Computed values

Al2Te3 (R-3c), (0001) surface; band alignment in G0W0 (on r2SCAN's bands); G0W0 ionization potential of the most stable surface 6.22 eV; E_vac − E_CBM (G0W0, most stable face) 5.28 eV
C2H3KN8O2 (P-1); r2SCAN+rVV10; phonon cut-off frequency ν_max 3601 cm⁻¹; highest long-wavelength LO phonon frequency ωLO 3601 cm⁻¹; DOS-weighted average phonon frequency ωav 878 cm⁻¹; Debye characteristic temperature from the first moment of the phonon spectrum 1684 K; width of the widest forbidden frequency range between phonon bands 1196 cm⁻¹; zero-point energy (ZPE) 163.3 meV per atom
W4La2SiGe3C2 (#107), -1.6% uniaxial strain parallel to [110]; DFT-LDA; density of states within about 0.4 eV of the Fermi energy 0.480 states/eV per atom
La2O2Se (#164), La interstitial, defect formation energy minimized over growth conditions; r2SCAN with HSE06 band edges (remark: further charges may be stable); formation energy for EF in the middle of the band gap 2.66 eV
Zr6Li6HCl18 (#1); r2SCAN meta-GGA; elastic constant C44 12.9 GPa; elastic constant C55 15.2 GPa; elastic constant C66 12.9 GPa; elastic constant C14 0.2 GPa; elastic constant C15 -0.1 GPa; elastic constant C16 0.2 GPa
Na2ZnGeSe4 (I-4); r2SCAN+rVV10 shifted to the HSE06 gap; long-wavelength index of refraction 2.32; optical dielectric constant 5.37; refractive index at 589 nm 2.48; birefringence Δn at long wavelengths 0.096; refractive-index anisotropy at 589 nm 0.085; E_onset (direct absorption, α = 1/μm) 2.76 eV
TaSr2N3 (#15), C substitutional on N, Wyckoff position 4e at (0, 0.58, 0.25); HSE06 hybrid DFT; (3+/2+) charge transition level above the VBM 0.97 eV; (3+/2+) charge transition level below the CBM 2.54 eV; (2+/−) charge transition level above the VBM 1.14 eV; (2+/−) charge transition level below the CBM 2.37 eV
RhPd3Te2 (#72); r2SCAN meta-GGA; imaginary part of the interband dielectric function at 0.5 eV 63; imaginary part of the interband dielectric function at 0.75 eV 38; imaginary part of the interband dielectric function at 1 eV 38; imaginary part of the interband dielectric function at 1.25 eV 30; imaginary part of the interband dielectric function at 1.5 eV 24; imaginary part of the interband dielectric function at 2 eV 16